PBEsol run on ThSi (Pnma) finished: conventional cell volume = 188.2 Å³, number of atoms in the cell = 8, volume per atom = 23.52 Å³
HSE06 run on Al2Te4O11 (P1, No. 1) finished: unit cell volume = 316.0 Å³, number of atoms in the cell = 17, volume per atom = 18.59 Å³
PBEsol run on NaSbTe2 (R-3m, No. 166) finished: cell volume V (hexagonal axes) = 370.7 Å³, number of formula units Z = 3
MACE-MPA-0+D3(BJ) (machine-learned potential) run on Sb2Te2S (R3m, No. 160) finished: cell volume V (hexagonal axes) = 425.8 Å³, number of formula units Z = 3
r2SCAN run on Ho3CO2 (C2/c, No. 15) finished: cell volume V (Z = 4) = 342.7 Å³
r2SCAN run on lithium magnesium rhodium fluoride LiMg4RhF12 (P2_1, No. 4) finished: unit-cell volume (Z = 2) = 399.2 Å³, volume per atom = 11.09 Å³
r2SCAN+rVV10 run on strontium yttrium tantalum oxide Sr2YTaO6 (I4/m, No. 87) finished: volume of the conventional unit cell = 280.0 Å³, number of atoms in the cell = 20, volume per atom = 14.00 Å³
r2SCAN run on Ca5Ge5Si2 (C2/m, No. 12) finished: unit cell volume = 558.2 Å³, number of atoms in the cell = 24, volume per atom = 23.26 Å³
MACE-MPA-0 (machine-learned potential) run on CaIr2SiGe (P4/nmm) finished: volume of the conventional unit cell (10 atoms) = 176.2 Å³
r2SCAN run on KLaHf2O6 (I-42m) finished: unit cell volume = 272.7 Å³, number of atoms in the cell = 20
r2SCAN+rVV10 run on sodium magnesium chloride Na2MgCl4 (Fd-3m, No. 227) finished: unit-cell volume = 1328 Å³, number of atoms in the cell = 56
SevenNet-l3i5 (machine-learned potential) run on ZnSnSeTe (R3m) (remark: doubtful: it relaxed to a cell whose proportions differ from the given one's by over 8%) finished: conventional cell volume (hexagonal axes, 12 atoms) = 350.6 Å³, volume per atom = 29.22 Å³